We ran optB86b-vdW on Co2WVSb2 (space group P-4m2) and found that its cell volume (Z = 1) is 100.6 Å³. When Sc2SiTe5 (space group P-31m) is calculated with r2SCAN+rVV10, the cell volume is 1459 Å³ and the number of atoms in the cell is 48. We ran r2SCAN+U on Y2Te5O13 (space group P-1) and found that its cell volume is 623.6 Å³ and its number of formula units Z is 2. When Sn3CuMg (space group Cmmm) is calculated with r2SCAN, the cell volume (20 atoms) is 484.8 Å³.